## orthorhombic MgTi2O4 [Cmcm], under biaxial strain of +1.5% in the (001) plane
PBEsol+DMFT results
largest long-lived d-shell local moment in the paramagnetic state: 0.227 μB
maximum instantaneous local moment of a d shell: 1.340 μB
quasiparticle mass enhancement: 1.468

## cubic NaMoTl2F6 [Fm-3m]
PBEsol+DMFT results
largest long-lived d-shell local moment in the paramagnetic state: 2.862 μB
maximum instantaneous local moment of a d shell: 2.956 μB

## CoSe, 2D sheet, parallel bilayer, Se-on-Se stacking
PBEsol+DMFT results
largest long-lived d-shell local moment in the paramagnetic state: 0.327 μB
maximum instantaneous local moment of a d shell: 1.522 μB
quasiparticle mass enhancement: 1.601

## rhombohedral Mg3Ni5O8 [R-3m]
PBEsol+DMFT results
remark: not the ground state
largest long-lived d-shell local moment in the paramagnetic state: 1.892 μB
maximum instantaneous local moment of a d shell: 1.919 μB

## tetragonal Mn2Ir2Co2GaSi [P-4m2], germanium incorporated on the gallium sublattice, 1/4 substitution
PBEsol+DMFT results
largest long-lived d-shell local moment in the paramagnetic state: 3.615 μB
maximum instantaneous local moment of a d shell: 3.763 μB

## rhombohedral TaWCo3Cu [R3m]
PBEsol+DMFT results
largest long-lived d-shell local moment in the paramagnetic state: 0.462 μB
maximum instantaneous local moment of a d shell: 1.537 μB
quasiparticle mass enhancement: 1.508

## hexagonal Fe6BSi2 [P-62m], under biaxial strain of +1.5% in the (0001) plane
PBEsol+DMFT results
largest long-lived d-shell local moment in the paramagnetic state: 1.511 μB
maximum instantaneous local moment of a d shell: 2.141 μB
quasiparticle mass enhancement: 3.402

## MnPtCu2 [P4/mmm]
PBEsol+DMFT results
largest long-lived d-shell local moment in the paramagnetic state: 3.814 μB
maximum instantaneous local moment of a d shell: 3.917 μB

## tetragonal V3Se [I-42m]
PBEsol+DMFT results
largest long-lived d-shell local moment in the paramagnetic state: 0.318 μB
maximum instantaneous local moment of a d shell: 1.934 μB
quasiparticle mass enhancement: 1.347

## cubic perovskite TlNiF3 [Pm-3m], +1% biaxial strain in the (110) plane
PBEsol+DMFT results
largest long-lived d-shell local moment in the paramagnetic state: 1.938 μB
maximum instantaneous local moment of a d shell: 1.954 μB

## rhombohedral InFeB2O6 [R-3], lead incorporated on the indium sublattice, 1/4 substitution
PBEsol+DMFT results
remark: not the ground state
largest long-lived d-shell local moment in the paramagnetic state: 4.734 μB
maximum instantaneous local moment of a d shell: 4.759 μB